DFT results

We ran HSE12s+SOC on ordered In0.6Ga0.2Al0.2Sb (R3m, rhombohedral) (strained +3% in shear between [0001] and [1-100]) and found that its energy difference ΔE with respect to the unstrained lattice is 2.215 meV atom⁻¹ and its shear stress is 0.724 GPa.
When C14H20O2S (P1, triclinic) is calculated with r2SCAN+rVV10, the electron effective mass mn* (density of states) is 6.9 mₑ, the effective density of states for electrons at T = 300 K is 4.5e+20 cm^-3, the energy of the next conduction band above the lowest one is 0.23 eV, the effective mass (holes) is 6.1 mₑ, the hole density-of-states effective mass is 7.4 mₑ and the NV (300 K) is 5.1e+20 cm^-3.
We ran PET-OMat-S (machine-learned potential) on TaMoSi3C5 (P3m1) and found that its E_f is 0.0 eV/atom.
When AlAgAuY (F-43m, cubic) is calculated with DFT (r2SCAN), the atomic volume is 20 Å³ per atom.